At the r²SCAN+rVV10 level, a LaMg(100)/neodymium oxychloride (001) stack (remark: this method failed a lab check: work of separation) shows an ideal work of separation (W_sep) of 0.621 J/m2.

At the r²SCAN+rVV10 level, a copper dialuminide (101)/nickel monosilicide (111) stack shows an ideal work of separation (W_sep) of 3.11 J/m2, a shortest film–substrate distance of 2.27 Å and a contact potential across the interface of 0.222 eV.

At the r²SCAN+rVV10 level, a magnesium sulfide (100)/strontium tungstate (112) stack, coincidence cell 2 shows an ideal work of separation (W_sep) of 0.763 J/m2, a shortest film–substrate distance of 1.95 Å and an interface dipole Δ of 0.426 eV.

According to r²SCAN+rVV10, a Pt3Si(10-1)/platinum dioxide (100) stack (remark: this method failed a lab check: work of separation) has an ideal work of separation (W_sep) of 2.80 J/m2.